Calculated properties

MgPdAu [Pnma] by r2SCAN => magnetic moment 0.00 μB/formula unit
GeTaSe₄ [C2/m] by r2SCAN+rVV10 => net moment 0.00 μB/formula unit
EuNiCuP₂ [I4̄m2] by r2SCAN (remark: the magnetic order is undecided) => net moment 6.73 μB/formula unit
Cs₂Sr₂W₃O₁₂ [C2] by r2SCAN => magnetic moment per formula unit 0.00 μB
AgCuZnCl₄ [Pc] by r2SCAN => total magnetic moment 0.00 μB/formula unit
Y₂MnV₃Al₄C₂ [Fmmm] by rMS-RPBEl (remark: not the ground state) => net moment per formula unit 3.80 μB
La2RhCu2 [Cmcm] by r2SCAN => total spin moment 0.00 μB/formula unit
Mn₂TeSe [P6̄m2] by r2SCAN => total magnetic moment per formula unit 0.00 μB